Computed values

Q: What does r²SCAN give for AlIn5SbAs5 [#1]?
A: The theoretical density is 5.234 g/cc, the mean distance to the closest neighbouring atom is 2.564 Å, the a-axis lattice constant is 7.474 Å, the b lattice parameter is 7.480 Å, the unit-cell edge length c is 7.609 Å and the In–neighbour distance averaged over the 4 closest atoms is 2.725 Å.

Q: What does r2SCAN+rVV10 give for non-crystalline bismuth tellurium oxide (Bi0.6Te0.4O1.7) (remark: a learned potential made the glass)?
A: The density (d) is 7.394 g/cc, the modulus of elasticity in tension is 41.974 GPa, the average coordination number of the cations is 4.959, the mean bond length ⟨d⟩ is 2.219 Å and the E_form is -1.247 eV atom⁻¹.

In experiments on FeSi (P213), the density is 6.1 g/cm³ (cubic, 298 K).
Task: estimate the r²SCAN result for ε-FeSi [P213].
Answer: theoretical density 6.35 g/cc, formation energy ΔEcp relative to the most competing phases -18 meV atom⁻¹, cohesive energy 4.94 eV atom⁻¹ and DOS at the Fermi level 0.33 per eV per atom

Q: What does rev-vdW-DF2 give for SbTe [#164]?
A: The theoretical density is 6.38 g/cc, the formation energy ΔEcp relative to the most competing phases is 1 meV atom⁻¹ and the DOS at the Fermi level is 0.02 per eV per atom.

Q: What does r²SCAN give for TiNb2C2 [#15]?
A: The theoretical density is 6.64 g/cc, the formation energy ΔEcp relative to the most competing phases is 53 meV atom⁻¹, the cohesive energy is 7.26 eV atom⁻¹ and the DOS at the Fermi level is 0.66 per eV per atom.

Q: What does r2SCAN+U give for BaLaMoTcO6 [#7]?
A: The theoretical density is 7.05 g/cc and the formation energy ΔEcp relative to the most competing phases is 25 meV atom⁻¹.

Task: estimate the r²SCAN result for Y2ScIn [P4/mmm].
Answer: theoretical density 5.17 g/cc

Task: estimate the r2SCAN+rVV10 result for BiSb2S5 [P-1].
Answer: theoretical density 4.63 g/cc, formation energy ΔEcp relative to the most competing phases 36 meV atom⁻¹ and cohesive energy 3.25 eV atom⁻¹

Q: What does r²SCAN give for FeCo3Al2 [#164]?
A: The theoretical density is 7.01 g/cc, the formation energy ΔEcp relative to the most competing phases is 26 meV atom⁻¹, the cohesive energy is 4.75 eV atom⁻¹ and the DOS at the Fermi level is 0.34 per eV per atom.

Q: What does r²SCAN give for amorphous Ni68W21Ti11 (remark: a learned potential made the glass)?
A: The density (d) is 11.349 g/cc and the E_form is -0.014 eV atom⁻¹.

Task: estimate the r²SCAN result for ordered BaAu2In0.5Al1.5 [#115].
Answer: theoretical density 8.86 g/cc

Task: estimate the r²SCAN result for Sc7N [#166].
Answer: theoretical density 3.14 g/cc, formation energy ΔEcp relative to the most competing phases 68 meV atom⁻¹, cohesive energy 4.60 eV atom⁻¹ and DOS at the Fermi level 0.85 per eV per atom

Q: What does r²SCAN give for ordered AgIn0.5Al0.5Se2 [#82]?
A: The theoretical density is 5.31 g/cc, the formation energy ΔEcp relative to the most competing phases is 1 meV atom⁻¹ and the cohesive energy is 3.37 eV atom⁻¹.

Q: What does r2SCAN+U give for Cu3VO4 [#15]?
A: The theoretical density is 5.53 g/cc and the formation energy ΔEcp relative to the most competing phases is 36 meV atom⁻¹.

Experiment gives CrB2 (P6/mmm) a density of 5.15 g/cm³.
Task: estimate the GGA-PBEsol result for AlB2-type CrB2 [P6/mmm].
Answer: theoretical density 5.45 g/cc, formation energy ΔEcp relative to the most competing phases 80 meV atom⁻¹ and DOS at the Fermi level 0.51 per eV per atom

Task: estimate the GGA-PBEsol result for Cd5SnS5Se [#6].
Answer: theoretical density 6.187 g/cc, mean distance to the closest neighbouring atom 2.699 Å, a-axis lattice constant 6.700 Å, b lattice parameter 3.885 Å, unit-cell edge length c 9.487 Å and conventional-cell β 90.20 degrees

Task: estimate the r2SCAN+rVV10 result for ScInS2 [P21/m].
Answer: theoretical density 3.97 g/cc and cohesive energy 4.77 eV atom⁻¹

Q: What does r2SCAN+rVV10 give for Rb3BP2 [#15]?
A: The theoretical density is 2.86 g/cc, the formation energy ΔEcp relative to the most competing phases is -123 meV atom⁻¹ and the cohesive energy is 3.19 eV atom⁻¹.

Q: What does r²SCAN give for CaPtZn [Cmcm]?
A: The theoretical density is 8.41 g/cc, the formation energy ΔEcp relative to the most competing phases is 52 meV atom⁻¹, the cohesive energy is 3.89 eV atom⁻¹ and the DOS at the Fermi level is 0.37 per eV per atom.

Task: estimate the r²SCAN result for InSb4F13 [#82].
Answer: theoretical density 4.72 g/cc

Task: estimate the HSE result for SrCuSBr [#129].
Answer: theoretical density 4.630 g/cc, mean distance to the closest neighbouring atom 2.775 Å, a-axis lattice constant 4.712 Å, unit-cell edge length c 8.500 Å and average distance from the Br site to its 4 nearest neighbors 3.051 Å

Task: estimate the r2SCAN+rVV10 result for PtGa2SiS6 [#14].
Answer: theoretical density 4.45 g/cc, formation energy ΔEcp relative to the most competing phases 20 meV atom⁻¹ and cohesive energy 4.26 eV atom⁻¹

Task: estimate the r2SCAN+rVV10 result for non-crystalline Se-Sb-Ge (18 at.% Sb and 14 at.% Ge, balance Se) (remark: a learned potential made the glass).
Answer: density (d) 4.706 g/cc, modulus of elasticity in tension 17.812 GPa, average coordination number 2.510, mean bond length ⟨d⟩ 2.492 Å and E_form -0.162 eV atom⁻¹

Q: What does r²SCAN give for NiGaAlO4 [#74]?
A: The theoretical density is 5.41 g/cc, the formation energy ΔEcp relative to the most competing phases is -11 meV atom⁻¹ and the cohesive energy is 5.50 eV atom⁻¹.